| compound | space group | case | method | result |
|---|---|---|---|---|
| Ba3ZrSn2O9 | P4/mmm | - | DFT-PBEsol | lowest optical phonon at the zone centre (negative if imaginary) 74.78 cm⁻¹; mean electronic relative permittivity 4.835; long-wavelength refractive index (mean over directions) 2.199 |
| Nb₂Si₂CN | P4mm | - | DFT-PBEsol | lowest optical phonon at the zone centre (negative if imaginary) 146.1 cm⁻¹ |
| LiHgAs | F4̄3m | - | DFT-PBEsol | lowest optical phonon at the zone centre (negative if imaginary) 117.3 cm⁻¹ |
| hcp cadmium metal | - | under 2 GPa | DFT-PBEsol | lowest optical phonon at the zone centre (negative if imaginary) 45.56 cm⁻¹ |
| WV₂ | Fd3̄m | - | DFT-PBEsol | lowest optical phonon at the zone centre (negative if imaginary) 151.4 cm⁻¹ |
| HfSiC₂ | P3m1 | - | DFT (LDA) | lowest optical phonon at the zone centre (negative if imaginary) 163.0 cm⁻¹ |
| HfZrTi₂N₄ | I4̄m2 | - | DFT-r2SCAN | lowest optical phonon at the zone centre (negative if imaginary) 121.3 cm⁻¹ |
| NbSiC₂ | P3m1 | - | DFT-r2SCAN | lowest optical phonon at the zone centre (negative if imaginary) 157.3 cm⁻¹ |